First-principles data

| compound | space group | system | theory | remark | electron effective mass [m0] |
|---|---|---|---|---|---|
| Mg1 O10 P2 V2 | C2/m, No. 12 | - | r2SCAN+U | - | 24.00 |
| ordered Cd$_{0.75}$Zn$_{0.25}$O | P$\bar{4}$3m, No. 215 | - | DFT (r2SCAN) | - | 0.07 |
| Li4 O18 | P2$_{1}$/c, No. 14 | - | DFT (r2SCAN) | - | 9.90 |
| double perovskite Sr$_{2}$TmSbO$_{6}$ | - | - | DFT (r2SCAN) | - | 0.43 |
| Fr2 P3 | Fmmm, No. 69 | - | r2SCAN+rVV10 | - | 0.53 |
| C2H5ClZn | Pbca | - | r2SCAN+rVV10 | - | 0.98 |
| Hf2ZrTiO8 | C2/m | +1.5% biaxial strain in the (001) plane, other dimensions held | DFT (r2SCAN) | doubtful | 1.28 |
| C9H25NOPbSi2 | #2 | - | r2SCAN+rVV10 | - | 18.00 |
| EuYCuSeS2 | Cmcm | - | DFT (r2SCAN) | - | 0.86 |
| Cr1 Gd6 S14 Si2 | P1, No. 1 | - | DFT (r2SCAN) | - | 5.40 |
| Ag2 Cs1 F6 Rh1 | R$\bar{3}$, No. 148 | - | DFT (r2SCAN) | - | 0.55 |
| Mn1 Na3 Se6 Ti2 | P$\bar{1}$, No. 2 | - | DFT (r2SCAN) | - | 1.80 |
| C$_{8}$H$_{4}$MnO$_{4}$ | P2/c, No. 13 | - | r2SCAN+rVV10 | - | 7.50 |
| C16H16BrF3O2 | P21 | - | r2SCAN+rVV10 | - | 15.00 |
| MnSn5Br12 | C2/m | - | r2SCAN+U+rVV10 | - | 0.52 |
| Al1 Cu2 O7 Sr2 Y1 | Ima2, No. 46 | - | DFT (r2SCAN) | - | 1.00 |
| C$_{7}$H$_{3}$F$_{2}$As | P2$_{1}$/m, No. 11 | - | HSE06+D3(BJ) | - | 2.62 |
| andrémeyerite (BaFe$_{2}$Si$_{2}$O$_{7}$) | - | - | r2SCAN+U | - | 0.50 |
| Cd1 F7 Hf1 Tl1 | Cmcm, No. 63 | - | DFT (r2SCAN) | - | 0.98 |
| Ga2 Hg1 S2 Se2 | C2, No. 5 | - | r2SCAN+rVV10 | - | 0.19 |
| Ba2MgS2Cl2 | I4/mmm | - | rev-vdW-DF2 | - | 0.44 |
| BiMoN3 | Ama2 | - | SCAN | - | 0.41 |
| Al1 O3 V1 | P$\bar{1}$, No. 2 | - | r2SCAN+U | - | 8.70 |
| CsSbF6 | R-3 | - | DFT (r2SCAN) | - | 0.89 |
| GaVO4 | Pnc2 | - | DFT (r2SCAN) | - | 4.90 |
| Na2 S4 Si1 Zn1 | I$\bar{4}$, No. 82 | - | DFT (r2SCAN) | - | 0.32 |
| C$_{6}$H$_{4}$BrClO | P2$_{1}$/c, No. 14 | - | r2SCAN+rVV10 | - | 4.10 |
| Al1 In1 Se3 | P6$_{1}$, No. 169 | - | r2SCAN+rVV10 | - | 0.63 |
| monoclinic Pr$_{2}$SiO$_{4}$Te | - | - | DFT (r2SCAN) | - | 1.90 |
| H2 I1 K1 S1 | Pmma, No. 51 | - | r2SCAN+rVV10 | - | 0.44 |
| Cl4 Si1 | I$\bar{4}$3m, No. 217 | - | r2SCAN+rVV10 | - | 0.71 |
| PdSCl2 | P-1 | - | r2SCAN+rVV10 | - | 1.40 |